First-principles data

* RhAuIn2 (space group P4/mmm): r²SCAN density of states at the Fermi level with spin-orbit coupling 0.47 per eV per atom
* Ni3IrSb8 (nickel iridium antimonide) (space group P2/m): r²SCAN density of states at the Fermi level with spin-orbit coupling 0.34 per eV per atom